| Compound | Symmetry | Method | Result |
|---|---|---|---|
| ZrNbV2Ge2 | P4mm | r2SCAN+SOC | unit cell volume (6 atoms) 96.26 Å³ |
| RbAuSeO4 | P21/m | r2SCAN+rVV10 | unit cell volume (Z = 2) 247.8 Å³ |
| Ca4Pd3Ag | P4/mmm | DFT-r2SCAN | unit-cell volume 178.8 Å³; number of atoms in the cell 8 |
| Sn2ZnS3 | I4/mmm | r2SCAN+rVV10 | conventional cell volume (12 atoms) 273.1 Å³ |
| AlHSe | P3m1 | r2SCAN+rVV10 | volume of the unit cell 63.48 Å³; number of formula units Z 1 |
| Ga3As2Sb | P3m1 | DFT-PBE | cell volume 155.8 Å³; number of atoms in the cell 6; volume per atom 25.96 Å³ |
| MnBr2 (manganese dibromide) | P-3m1 | DFT (LDA) | volume of the conventional unit cell (Z = 1) 72.45 Å³; volume per atom 24.15 Å³ |
| LiScGeO4 | Pnma | r2SCAN+rVV10 | volume of the unit cell (28 atoms) 313.3 Å³ |
| NbCu2CoAl2 | Pmma | r2SCAN+rVV10 | volume of the unit cell (12 atoms) 155.4 Å³ |
| body-centered cubic metallic lithium | - | PET-OMat-S (machine-learned potential) | unit cell volume 40.31 Å³; number of atoms in the cell 2 |
| SrPbNb2O6 | P4/mmm | DFT-PBEsol | volume of the unit cell (Z = 1) 130.7 Å³ |
| SrMoO4 (strontium molybdate(VI)) | I41/amd | DFT-PBEsol | volume of the unit cell 398.1 Å³; number of formula units Z 4 |
| RbSrCl3 | R-3 | DFT-PBEsol | cell volume (hexagonal axes) 1059 Å³; number of formula units Z 6 |
| Lu2PtNiSb2 | R3m | MACE-MPA-0 (machine-learned potential) | cell volume (hexagonal axes, 18 atoms) 392.0 Å³ |
| InGaN2 | R-3m | DFT-PBEsol | conventional cell volume (hexagonal axes) 131.8 Å³; number of formula units Z 3 |
| PtZn7 | Fm-3m | DFT-PBEsol | unit cell volume 442.9 Å³; number of formula units Z 4 |
| C5N4 | R3c | r2SCAN+D3(BJ) | unit cell volume (hexagonal axes, Z = 6) 745.2 Å³; volume per atom 13.80 Å³ |
| ordered Sn0.125Ge0.125Si0.75 | Cm | PET-MAD-S 1.6 (machine-learned potential) | cell volume 353.8 Å³; number of atoms in the cell 16 |
| SrAgSi3 | I4mm | PET-MAD-S 1.6 (machine-learned potential) | cell volume V (10 atoms) 197.2 Å³ |
| LiMg2Al2B10 | P6/mmm | DFT-r2SCAN | cell volume V 134.2 Å³; number of formula units Z 1; volume per atom 8.950 Å³ |
| TiCo4Pt | F-43m | rev-vdW-DF2 | unit cell volume 291.1 Å³; number of atoms in the cell 24 |
| Sc3Zn2In | P4/mmm | DFT-r2SCAN | volume of the conventional unit cell (Z = 1) 118.3 Å³ |
| MgYPdGa | F-43m | DFT-r2SCAN | volume of the conventional unit cell (Z = 4) 311.8 Å³ |
| SiO2 | P6322 | DFT-HSE06 | conventional cell volume (12 atoms) 191.1 Å³; volume per atom 15.93 Å³ |